{"compound": "Ni1 Rh1 V2", "space_group": "Cmcm", "system": "uniaxial strain ∥ [100]: +3%", "method": "r2SCAN meta-GGA", "longest distance from V to its first shell of neighbours [Å]": 2.652, "mean transverse strain [%]": -1.227}